compound	space group	system	functional	remark	result
Sr2Sb2O5	C2/m	-	MACE-MPA-0 (machine-learned potential)	-	bulk modulus 37 GPa
As2Ca2Mg2Se	R-3m, no. 166	-	r²SCAN	-	density 3.51 g/cm³; energy above competing phases 5 meV/atom; cohesive energy 3.74 eV/atom
Ba2O6TeZn	Fm-3m, no. 225	-	r²SCAN	-	mean linear thermal expansion (100 K) 8.0 ppm/K; mean linear thermal expansion (200 K) 11.5 ppm/K; mean linear thermal expansion (300 K) 13.0 ppm/K; mean linear thermal expansion (400 K) 13.8 ppm/K; mean linear thermal expansion (500 K) 14.2 ppm/K; mean linear thermal expansion (700 K) 14.5 ppm/K
Pt2Cu	Cmcm	-	r²SCAN	-	absorption of a small sphere in water (400 to 700 nm) 13 μm²/μm³; absorption of a small sphere in water (700 to 1350 nm) 2.6 μm²/μm³
LuAsO4	P21/c	-	HSE	-	mean distance from the As site to its 6 nearest neighbours 1.841 Å
titanium trisulfide	P2_1/m, no. 11	+3% [010]/[001] shear strain	rev-vdW-DF2	doubtful: the gap is so narrow that the bands may be inverted	mean electron effective mass 0.84 electron masses
Al4GaNP4	Imm2, no. 44	-	PET-MAD-S 1.6 (machine-learned potential)	-	longitudinal speed of sound in a polycrystal 7.595 km/s; transverse speed of sound in a polycrystal 4.428 km/s; elastic Debye temperature 555.5 K
Ba3MgO6Pb2	P-3m1, no. 164	-	r2SCAN+SOC	-	r2SCAN gap with the coupling 2.35 eV